Simulation summary

Q: What does PBE0 give for a complex of silicon substituting for hafnium and a hafnium vacancy defect in hafnium zirconate [#7] (ordered alloy) (remark: the host may rearrange around Si_Hf–v_Hf(0); v_Hf(0) can rearrange into a lower defect; the host may rearrange around v_Hf(0); v_Hf can rearrange into a lower defect)?
A: The binding energy (positive if they attract) (Si_Hf(0) + v_Hf(0) → Si_Hf–v_Hf(0)) is 1.28 eV.

Q: What does HSE06 give for an oxygen–tin divacancy in rutile tin(IV) oxide (remark: v_O–v_Sn(+2) can rearrange into a lower defect; the host may rearrange around v_O–v_Sn(+2); a lower state of v_O–v_Sn(+2) may be missing; v_O–v_Sn can rearrange into a lower defect; v_Sn(0) can rearrange into a lower defect; the host may rearrange around v_Sn(0); v_Sn can rearrange into a lower defect)?
A: The binding energy (positive if they attract) (Fermi level at the valence band's top) is 2.17 eV.

Q: What does HSE06 give for C on N's site next to Hf on Al's site in wurtzite AlN [P63mc] (remark: C_N(+5) may not be converged)?
A: The binding energy (positive if they attract) (Fermi level at the valence band's top) is -1.24 eV.

Q: What does HSE06 give for a complex of yttrium substituting for hafnium and yttrium substituting for hafnium in monoclinic hafnium(IV) oxide [#14] (remark: the host may rearrange around Y_Hf–Y_Hf(+1); the host may rearrange around Y_Hf(+1))?
A: The binding energy (positive if they attract) (Fermi level at the host's own trapped hole's level) is 0.29 eV.